Calculated properties

formula & space group & functional & result \\
\hline
Mg2Pb & Fm-3m & r2SCAN0 & calculated least direct gap 1.58 eV \\
tetragonal PdSrRaO$_2$F$_2$ & I4mm & HSE06 & calculated least direct gap 1.91 eV; calculated band gap with spin-orbit coupling 0.71 eV; calculated least direct gap with spin-orbit coupling 1.93 eV \\